DFT results

Formula, Space group, Functional, Result
monoclinic In2Al3PAs4, #8, DFT (PBEsol), unit-cell volume 484.5 Å³; number of formula units Z 2; volume per atom 24.23 Å³
tetragonal IrMn, #123, DFT-LDA, unit-cell volume 24.58 Å³; number of atoms in the cell 2
orthorhombic LaMg10Zn2, #69, r2SCAN meta-GGA, unit-cell volume 1156 Å³; number of atoms in the cell 52; volume per atom 22.23 Å³
layered perovskite Na2La2Ti3O10, -, r2SCAN meta-GGA, unit-cell volume 422.3 Å³; number of atoms in the cell 34; volume per atom 12.42 Å³
Sr3As2, P-3m1, r2SCAN+rVV10, unit-cell volume (5 atoms) 161.8 Å³
hexagonal SrAgAu4, #187, DFT (PBEsol), unit-cell volume 123.8 Å³; number of formula units Z 1
trigonal SrMnIrO6, #163, r2SCAN meta-GGA, unit-cell volume 239.0 Å³; number of atoms in the cell 18
trigonal Ta2ZrMoC2, #156, r2SCAN meta-GGA, unit-cell volume (6 atoms) 84.83 Å³; volume per atom 14.14 Å³